Calculated properties

Crystal & Space group & Method & Result \\
\hline
V2CoIr2CuAl2 & #115 & r2SCAN & Drude plasma energy ħΩ_p 2.00 eV; rms Fermi velocity ⟨v_F²⟩^(1/2) 2.62 ×10⁵ m/s; ρ·λ 37.9 ×10⁻¹⁶ Ω m²; minimum plasma frequency 1.84 eV; ω_p,max 2.07 eV; electrical resistivity times electron mean free path (ρ·λ) for transport along the best axis 34.9 ×10⁻¹⁶ Ω m² \\
Ag2TeS3 & #15 & r2SCAN & Drude plasma energy ħΩ_p 0.35 eV; rms Fermi velocity ⟨v_F²⟩^(1/2) 2.08 ×10⁵ m/s; ρ·λ 906 ×10⁻¹⁶ Ω m²; minimum plasma frequency 0.22 eV; ω_p,max 0.47 eV; electrical resistivity times electron mean free path (ρ·λ) for transport along the best axis 588 ×10⁻¹⁶ Ω m² \\
Ti6PdGe & #200 & r2SCAN & Drude plasma energy ħΩ_p 2.55 eV; rms Fermi velocity ⟨v_F²⟩^(1/2) 1.89 ×10⁵ m/s; ρ·λ 15.8 ×10⁻¹⁶ Ω m²; degree of spin polarization of the current 0.0 % \\
Ta2NiAl3 & R-3m & r2SCAN & Drude plasma energy ħΩ_p 3.53 eV; rms Fermi velocity ⟨v_F²⟩^(1/2) 3.82 ×10⁵ m/s; ρ·λ 16.1 ×10⁻¹⁶ Ω m²; minimum plasma frequency 3.39 eV; ω_p,max 3.79 eV; electrical resistivity times electron mean free path (ρ·λ) for transport along the best axis 15.0 ×10⁻¹⁶ Ω m² \\
TiNiPdCu & #119 & r2SCAN & Drude plasma energy ħΩ_p 4.26 eV; rms Fermi velocity ⟨v_F²⟩^(1/2) 4.56 ×10⁵ m/s; ρ·λ 13.1 ×10⁻¹⁶ Ω m²; minimum plasma frequency 3.87 eV; ω_p,max 4.93 eV; electrical resistivity times electron mean free path (ρ·λ) for transport along the best axis 9.61 ×10⁻¹⁶ Ω m² \\
Ta2VSb & #40 & r2SCAN & Drude plasma energy ħΩ_p 2.09 eV; rms Fermi velocity ⟨v_F²⟩^(1/2) 2.85 ×10⁵ m/s; ρ·λ 34.3 ×10⁻¹⁶ Ω m²; minimum plasma frequency 2.05 eV; ω_p,max 2.13 eV; electrical resistivity times electron mean free path (ρ·λ) for transport along the best axis 33.1 ×10⁻¹⁶ Ω m² \\
La12Co6Al & #204 & r2SCAN & Drude plasma energy ħΩ_p 1.77 eV; rms Fermi velocity ⟨v_F²⟩^(1/2) 1.99 ×10⁵ m/s; ρ·λ 34.5 ×10⁻¹⁶ Ω m²; degree of spin polarization of the current 6 % \\
Bi5In2O12 & #12 & r2SCAN & Drude plasma energy ħΩ_p 1.23 eV; rms Fermi velocity ⟨v_F²⟩^(1/2) 1.99 ×10⁵ m/s; ρ·λ 71.3 ×10⁻¹⁶ Ω m²; minimum plasma frequency 0.33 eV; ω_p,max 1.99 eV; electrical resistivity times electron mean free path (ρ·λ) for transport along the best axis 28.2 ×10⁻¹⁶ Ω m² \\
La3Pd4Ge4 & #71 & r2SCAN & Drude plasma energy ħΩ_p 3.38 eV; rms Fermi velocity ⟨v_F²⟩^(1/2) 3.73 ×10⁵ m/s; ρ·λ 18.0 ×10⁻¹⁶ Ω m²; minimum plasma frequency 2.56 eV; ω_p,max 3.99 eV; electrical resistivity times electron mean free path (ρ·λ) for transport along the best axis 12.6 ×10⁻¹⁶ Ω m² \\
Sr7Ca5 & Cmmm & r2SCAN & Drude plasma energy ħΩ_p 1.70 eV; rms Fermi velocity ⟨v_F²⟩^(1/2) 3.76 ×10⁵ m/s; ρ·λ 75.0 ×10⁻¹⁶ Ω m²; minimum plasma frequency 1.59 eV; ω_p,max 1.75 eV; electrical resistivity times electron mean free path (ρ·λ) for transport along the best axis 70.7 ×10⁻¹⁶ Ω m² \\
Cu3Zn2Al8 & #65 & r2SCAN & Drude plasma energy ħΩ_p 5.46 eV; rms Fermi velocity ⟨v_F²⟩^(1/2) 8.02 ×10⁵ m/s; ρ·λ 14.4 ×10⁻¹⁶ Ω m²; minimum plasma frequency 5.35 eV; ω_p,max 5.53 eV; electrical resistivity times electron mean free path (ρ·λ) for transport along the best axis 14.0 ×10⁻¹⁶ Ω m² \\
Ca2Rh3PtSi4 & P-4m2 & r2SCAN & Drude plasma energy ħΩ_p 4.12 eV; rms Fermi velocity ⟨v_F²⟩^(1/2) 4.27 ×10⁵ m/s; ρ·λ 13.8 ×10⁻¹⁶ Ω m²; minimum plasma frequency 2.91 eV; ω_p,max 4.61 eV; electrical resistivity times electron mean free path (ρ·λ) for transport along the best axis 11.4 ×10⁻¹⁶ Ω m² \\
Mg3Pd4In4 & #71 & r2SCAN & Drude plasma energy ħΩ_p 5.47 eV; rms Fermi velocity ⟨v_F²⟩^(1/2) 7.79 ×10⁵ m/s; ρ·λ 14.1 ×10⁻¹⁶ Ω m²; minimum plasma frequency 4.57 eV; ω_p,max 6.11 eV; electrical resistivity times electron mean free path (ρ·λ) for transport along the best axis 12.0 ×10⁻¹⁶ Ω m² \\
Eu3IrO7 & #63 & r2SCAN & Drude plasma energy ħΩ_p 0.59 eV; rms Fermi velocity ⟨v_F²⟩^(1/2) 0.56 ×10⁵ m/s; ρ·λ 89.1 ×10⁻¹⁶ Ω m²; minimum plasma frequency 0.49 eV; ω_p,max 0.74 eV; electrical resistivity times electron mean free path (ρ·λ) for transport along the best axis 59.2 ×10⁻¹⁶ Ω m² \\
IrZn3 & I4/mmm & r2SCAN & Drude plasma energy ħΩ_p 5.43 eV; rms Fermi velocity ⟨v_F²⟩^(1/2) 7.08 ×10⁵ m/s; ρ·λ 12.2 ×10⁻¹⁶ Ω m²; minimum plasma frequency 5.42 eV; ω_p,max 5.45 eV; electrical resistivity times electron mean free path (ρ·λ) for transport along the best axis 11.5 ×10⁻¹⁶ Ω m² \\
VAsP & C2/m & r2SCAN & Drude plasma energy ħΩ_p 1.30 eV; rms Fermi velocity ⟨v_F²⟩^(1/2) 2.77 ×10⁵ m/s; ρ·λ 89.6 ×10⁻¹⁶ Ω m²; minimum plasma frequency 1.06 eV; ω_p,max 1.66 eV; electrical resistivity times electron mean free path (ρ·λ) for transport along the best axis 64.4 ×10⁻¹⁶ Ω m² \\
ScRhIrSi2 & #119 & r2SCAN & Drude plasma energy ħΩ_p 4.47 eV; rms Fermi velocity ⟨v_F²⟩^(1/2) 5.38 ×10⁵ m/s; ρ·λ 14.9 ×10⁻¹⁶ Ω m²; minimum plasma frequency 3.89 eV; ω_p,max 5.45 eV; electrical resistivity times electron mean free path (ρ·λ) for transport along the best axis 10.7 ×10⁻¹⁶ Ω m² \\
Ca4RhGa & #15 & r2SCAN & Drude plasma energy ħΩ_p 2.12 eV; rms Fermi velocity ⟨v_F²⟩^(1/2) 3.70 ×10⁵ m/s; ρ·λ 43.3 ×10⁻¹⁶ Ω m²; minimum plasma frequency 1.87 eV; ω_p,max 2.37 eV; electrical resistivity times electron mean free path (ρ·λ) for transport along the best axis 35.8 ×10⁻¹⁶ Ω m² \\
Mn2CoRh9 & #123 & r2SCAN & Drude plasma energy ħΩ_p 4.10 eV; rms Fermi velocity ⟨v_F²⟩^(1/2) 2.98 ×10⁵ m/s; ρ·λ 9.68 ×10⁻¹⁶ Ω m²; minimum plasma frequency 2.91 eV; ω_p,max 4.58 eV; electrical resistivity times electron mean free path (ρ·λ) for transport along the best axis 7.90 ×10⁻¹⁶ Ω m² \\
CoPt & #51 & r2SCAN & Drude plasma energy ħΩ_p 6.06 eV; rms Fermi velocity ⟨v_F²⟩^(1/2) 5.43 ×10⁵ m/s; ρ·λ 9.42 ×10⁻¹⁶ Ω m²; minimum plasma frequency 5.59 eV; ω_p,max 6.36 eV; electrical resistivity times electron mean free path (ρ·λ) for transport along the best axis 8.42 ×10⁻¹⁶ Ω m² \\
Zr3Ir2PtZn3 & #189 & r2SCAN & Drude plasma energy ħΩ_p 3.86 eV; rms Fermi velocity ⟨v_F²⟩^(1/2) 3.67 ×10⁵ m/s; ρ·λ 13.5 ×10⁻¹⁶ Ω m²; minimum plasma frequency 3.12 eV; ω_p,max 5.02 eV; electrical resistivity times electron mean free path (ρ·λ) for transport along the best axis 8.27 ×10⁻¹⁶ Ω m² \\
LaRh2Si2 & #139 & r2SCAN & Drude plasma energy ħΩ_p 4.06 eV; rms Fermi velocity ⟨v_F²⟩^(1/2) 4.70 ×10⁵ m/s; ρ·λ 15.8 ×10⁻¹⁶ Ω m²; minimum plasma frequency 3.45 eV; ω_p,max 5.07 eV; electrical resistivity times electron mean free path (ρ·λ) for transport along the best axis 11.0 ×10⁻¹⁶ Ω m² \\
Sr3CaMg2 & P4/mmm & r2SCAN & Drude plasma energy ħΩ_p 3.65 eV; rms Fermi velocity ⟨v_F²⟩^(1/2) 4.60 ×10⁵ m/s; ρ·λ 18.7 ×10⁻¹⁶ Ω m²; minimum plasma frequency 3.34 eV; ω_p,max 3.79 eV; electrical resistivity times electron mean free path (ρ·λ) for transport along the best axis 17.9 ×10⁻¹⁶ Ω m² \\
CoAuSe2 & #194 & r2SCAN & Drude plasma energy ħΩ_p 0.44 eV; rms Fermi velocity ⟨v_F²⟩^(1/2) 1.72 ×10⁵ m/s; ρ·λ 470 ×10⁻¹⁶ Ω m²; minimum plasma frequency 0.39 eV; ω_p,max 0.52 eV; electrical resistivity times electron mean free path (ρ·λ) for transport along the best axis 345 ×10⁻¹⁶ Ω m² \\
AgCu2MnS4 & I-42m & r2SCAN & Drude plasma energy ħΩ_p 2.66 eV; rms Fermi velocity ⟨v_F²⟩^(1/2) 3.21 ×10⁵ m/s; ρ·λ 24.5 ×10⁻¹⁶ Ω m²; minimum plasma frequency 2.57 eV; ω_p,max 2.83 eV; electrical resistivity times electron mean free path (ρ·λ) for transport along the best axis 23.4 ×10⁻¹⁶ Ω m² \\
Mg4ZnGa2 & #166 & r2SCAN & Drude plasma energy ħΩ_p 5.95 eV; rms Fermi velocity ⟨v_F²⟩^(1/2) 8.59 ×10⁵ m/s; ρ·λ 12.5 ×10⁻¹⁶ Ω m²; minimum plasma frequency 5.91 eV; ω_p,max 5.97 eV; electrical resistivity times electron mean free path (ρ·λ) for transport along the best axis 12.3 ×10⁻¹⁶ Ω m² \\
LaSc2Ir9 & #166 & r2SCAN & Drude plasma energy ħΩ_p 3.21 eV; rms Fermi velocity ⟨v_F²⟩^(1/2) 2.48 ×10⁵ m/s; ρ·λ 12.8 ×10⁻¹⁶ Ω m²; minimum plasma frequency 3.12 eV; ω_p,max 3.38 eV; electrical resistivity times electron mean free path (ρ·λ) for transport along the best axis 12.1 ×10⁻¹⁶ Ω m² \\
TaNb2VN & P4/mmm & r2SCAN & Drude plasma energy ħΩ_p 4.83 eV; rms Fermi velocity ⟨v_F²⟩^(1/2) 5.65 ×10⁵ m/s; ρ·λ 12.7 ×10⁻¹⁶ Ω m²; minimum plasma frequency 4.24 eV; ω_p,max 5.10 eV; electrical resistivity times electron mean free path (ρ·λ) for transport along the best axis 11.4 ×10⁻¹⁶ Ω m² \\
ZrTiZnN & #63 & r2SCAN & Drude plasma energy ħΩ_p 3.06 eV; rms Fermi velocity ⟨v_F²⟩^(1/2) 3.15 ×10⁵ m/s; ρ·λ 18.3 ×10⁻¹⁶ Ω m²; minimum plasma frequency 2.36 eV; ω_p,max 3.91 eV; electrical resistivity times electron mean free path (ρ·λ) for transport along the best axis 10.9 ×10⁻¹⁶ Ω m² \\
La6Mg5Sn & #65 & r2SCAN & Drude plasma energy ħΩ_p 2.18 eV; rms Fermi velocity ⟨v_F²⟩^(1/2) 2.41 ×10⁵ m/s; ρ·λ 26.7 ×10⁻¹⁶ Ω m²; minimum plasma frequency 1.87 eV; ω_p,max 2.35 eV; electrical resistivity times electron mean free path (ρ·λ) for transport along the best axis 23.2 ×10⁻¹⁶ Ω m² \\
NiCoTe4 & P2/m & r²SCAN+rVV10 & Drude plasma energy ħΩ_p 3.92 eV; rms Fermi velocity ⟨v_F²⟩^(1/2) 6.18 ×10⁵ m/s; ρ·λ 21.3 ×10⁻¹⁶ Ω m²; minimum plasma frequency 2.92 eV; ω_p,max 4.44 eV; electrical resistivity times electron mean free path (ρ·λ) for transport along the best axis 17.2 ×10⁻¹⁶ Ω m² \\
Ni6RhZn & Fmmm & r2SCAN & Drude plasma energy ħΩ_p 4.76 eV; rms Fermi velocity ⟨v_F²⟩^(1/2) 3.44 ×10⁵ m/s; ρ·λ 9.90 ×10⁻¹⁶ Ω m²; minimum plasma frequency 4.71 eV; ω_p,max 4.83 eV; electrical resistivity times electron mean free path (ρ·λ) for transport along the best axis 8.95 ×10⁻¹⁶ Ω m² \\